Q: What does r2SCAN+rVV10 give for the tetragonal FePt (100)/bcc W (110) interface?
A: The work of separation is 4.83 J/m², the shortest film–substrate distance is 2.59 Å and the work function difference (FePt minus W) is -0.344 eV.

Q: What does r2SCAN+rVV10 give for the bcc Li (110)/orthorhombic Y4C5 (110) interface, coincidence cell 2?
A: The work of separation is 1.39 J/m², the shortest film–substrate distance is 2.07 Å and the work function difference (Li minus Y4C5) is -0.319 eV.

Q: What does r2SCAN+rVV10 give for P63/mmc Dy(0001) on Fm-3m ZrN(100)?
A: The work of separation is 2.31 J/m², the shortest film–substrate distance is 2.44 Å and the work function difference (Dy minus ZrN) is 1.07 eV.

Q: What does r2SCAN+rVV10 give for the tetragonal Mo3B2 (100)/hexagonal Ti2AlC (0001) interface?
A: The work of separation is 4.89 J/m², the shortest film–substrate distance is 2.12 Å and the work function difference (Mo3B2 minus Ti2AlC) is -0.18 eV.